First-principles data

Ge1 Sc4 Se3 [Cmmm] was studied in r2SCAN, where its volume of the unit cell equals 331.4 Å³ and its number of formula units Z equals 2. Within PET-OMat-S+D3(BJ) (machine-learned potential), MoSSe [Cm] is found to have a volume of the unit cell of 222.5 Å³ and a number of atoms in the cell of 12. Within PBEsol, copper dialuminide (CuAl₂) [Cmcm] is found to have a volume of the unit cell of 170.9 Å³ and a number of atoms in the cell of 12. Mn1 Pd1 [P4/mmm] was studied in r2SCAN (remark: not the ground state), where its volume of the unit cell equals 30.11 Å³ and its number of formula units Z equals 1. Within vdW-DF3-opt2, A-type lanthanum oxide is found to have a volume of the unit cell of 81.05 Å³ and a number of formula units Z of 1. K2AgIn3Se6 [C2/c] was studied in vdW-DF3-opt2, where its volume of the unit cell equals 2890 Å³ and its number of atoms in the cell equals 96. Within PBEsol, Ag2TeS2Se [Cmc21] is found to have a volume of the unit cell of 610.2 Å³, a number of formula units Z of 4 and a volume per atom of 25.42 Å³. Within EAM (force field), Mo3 Ta2 [Fmmm] is found to have a volume of the unit cell (Z = 4) of 329.4 Å³. As1 Au1 Sr1 [P6̄m2] was studied in vdW-DF, where its volume of the unit cell (Z = 1) equals 81.62 Å³ and its volume per atom equals 27.21 Å³. Within HSE06, Mg1 O3 Sn2 [Pnma] is found to have a volume of the unit cell (24 atoms) of 379.9 Å³. TiSi [Fm-3m] was studied in PBEsol, where its volume of the unit cell equals 127.9 Å³, its number of atoms in the cell equals 8 and its volume per atom equals 15.99 Å³. C40 WAl₂ was studied in PBEsol, where its volume of the unit cell equals 136.1 Å³, its number of formula units Z equals 3 and its volume per atom equals 15.12 Å³. Within PBEsol, Bi1 In2 Ni2 [P3m1] is found to have a volume of the unit cell (10 atoms) of 188.6 Å³. tellurium dioxide (TeO₂) [P4₂/mbc] was studied in PET-OMAD-S+D3(BJ) (machine-learned potential), where its volume of the unit cell equals 360.7 Å³ and its number of formula units Z equals 8. Within HISS, Fr1 Pd1 S2 [Cmcm] is found to have a volume of the unit cell (Z = 4) of 600.8 Å³. Ca1 Ir2 Ti2 [I4/mmm] was studied in PET-OMat-S (machine-learned potential), where its volume of the unit cell equals 196.8 Å³ and its number of atoms in the cell equals 10.